{"compound": "BaCl6Mo", "space_group": "R-3", "method": "PBEsol", "unit cell volume (hexagonal axes, 24 atoms) [Å³]": 662.9, "volume per atom [Å³]": 27.62}
{"compound": "N4ScZr4", "space_group": "I4/m", "method": "r2SCAN", "unit cell volume [Å³]": 241.2, "number of atoms in the cell": 18, "volume per atom [Å³]": 13.40}
{"compound": "Mg3HgSe2Te2", "space_group": "R3m", "method": "PET-OMat-S+D3(BJ) (machine-learned potential)", "volume of the conventional unit cell (hexagonal axes, 24 atoms) [Å³]": 715.7}
{"compound": "CuGdSTe", "space_group": "P21/c", "method": "r2SCAN", "unit cell volume (Z = 4) [Å³]": 352.3}
{"compound": "Sc3In2GaN6", "space_group": "C2/m", "method": "r2SCAN", "unit cell volume [Å³]": 275.5, "number of atoms in the cell": 24, "volume per atom [Å³]": 11.48}
{"compound": "LaYPd2", "space_group": "Pm", "method": "HSE06", "conventional cell volume (4 atoms) [Å³]": 96.36}
{"compound": "S2SeY2", "space_group": "Ibca", "method": "r²SCAN+rVV10", "unit cell volume (Z = 16) [Å³]": 2116, "volume per atom [Å³]": 26.45}
{"compound": "BaCaF4", "space_group": "I41/amd", "method": "PBEsol", "unit-cell volume [Å³]": 388.1, "number of formula units Z": 4}
{"compound": "FeGeO6Sb", "space_group": "P-31c", "method": "r²SCAN+U", "unit cell volume (Z = 2) [Å³]": 189.0}
{"compound": "BiGaO2S", "space_group": "P4mm", "method": "PBEsol+D3(BJ)", "volume of the unit cell (5 atoms) [Å³]": 78.98}
{"compound": "F6Ge2Ni", "space_group": "Pa-3", "method": "r²SCAN+U", "unit cell volume (Z = 4) [Å³]": 585.7}
{"compound": "AsBaCdH", "space_group": "P4/nmm", "method": "r²SCAN+rVV10", "cell volume V [Å³]": 182.2, "number of formula units Z": 2, "volume per atom [Å³]": 22.77}
{"compound": "Mn2FePtNi4", "space_group": "Cmmm", "method": "r2SCAN", "cell volume V (16 atoms) [Å³]": 195.6}
{"compound": "Br6K2LiPu", "space_group": "P21/c", "method": "r²SCAN+U", "unit cell volume (Z = 2) [Å³]": 644.8, "volume per atom [Å³]": 32.24}
{"compound": "Cr2NiPtN", "space_group": "P4/mmm", "method": "PBEsol", "unit cell volume (5 atoms) [Å³]": 54.93}
{"compound": "HfTa2W8", "space_group": "C2/m", "method": "PBEsol", "volume of the unit cell [Å³]": 358.7, "number of atoms in the cell": 22, "volume per atom [Å³]": 16.30}